First-principles data

AuNbSe4 (C2/m, no. 12) | r2SCAN+rVV10 | mean atomic volume 23.2 Å³/atom
B5PdPt8 (C2/m, no. 12) | DFT (r2SCAN) | mean atomic volume 12.9 Å³/atom
Cr2Rh3 (I4/mmm, no. 139) | MACE-MPA-0 (machine-learned potential) | mean atomic volume 13.4 Å³/atom
BGaInSb3 (Cm, no. 8) | DFT (r2SCAN) | mean atomic volume 26.7 Å³/atom